* CuPd$_{6}$V (space group P4/mmm): r2SCAN with spin–orbit coupling MCA constant 0.065 MJ/m³
* Ca7Mg (space group I4/mmm): DFT-r2SCAN real part ε$_{1}$ of the complex permittivity for 633 nm light -9.6, imaginary part of the relative permittivity at 633 nm 4.2
* Ga$_{5}$Sr$_{2}$Ge (space group Cmcm): DFT-r2SCAN N(E$_{F}$) 0.28 per eV per atom
* VAl$_{4}$MgO$_{8}$ (space group R3m): r2SCAN+U electron DOS mass m$_{de}$ 0.40 m0, effective density of states for electrons at T = 300 K 6.4e+18 cm⁻³, separation between the lowest conduction band and the next one of the same spin 2.06 eV, effective mass of a hole (m*$_{h}$) 32 m0, hole density-of-states effective mass 32 m0, effective density of states in the valence band at 300 K 4.6e+21 cm⁻³
* Pt$_{2}$Cs$_{5}$At (space group I4/mcm): DFT-r2SCAN nearest-neighbour bond length d(Cs–Pt) 3.32 angstrom, nearest-neighbour bond length d(Cs–At) 4.13 angstrom
* AgFr$_{4}$Br$_{3}$ (space group Cmmm): r2SCAN+rVV10 nearest-neighbour bond length d(Fr–Br) 3.67 angstrom, nearest-neighbour bond length d(Fr–Ag) 3.73 angstrom
* TiRu2CN2 (space group P-3m1): DFT-HSE06 lowest zone-center optical phonon frequency (negative if imaginary) -414.3 cm^-1
* Mo$_{3}$Nb$_{4}$Ti$_{4}$ (space group C2/m): DFT-r2SCAN stiffness matrix element C$_{46}$ -11.7 GPa
* Al$_{2}$Y$_{6}$SiS$_{14}$ (space group P3): DFT-r2SCAN number of 4d electrons per yttrium atom in filled states 1.7, number of 3p electrons per aluminum atom in filled states 1.7, number of 3p electrons per silicon atom in filled states 2.2, number of 3p electrons per sulfur atom in filled states 4.7, centre of gravity of the occupied S 3p states with respect to the top of the valence band -2.17 eV
* AuCoMn$_{2}$ (space group P4/mmm): DFT-r2SCAN N(E$_{F}$) 0.31 per eV per atom
* VPbCa$_{2}$Cl$_{8}$ (space group P2/m): r2SCAN+U+rVV10 net magnetic moment μ 0.00 μB/atom
* Li$_{2}$VO$_{6}$P (space group Pna2$_{1}$): DFT-r2SCAN hole mass parallel to the c-axis 5.2 m0, hole effective mass along the b axis 9.5 m0, hole eff. mass (a direction) 16 m0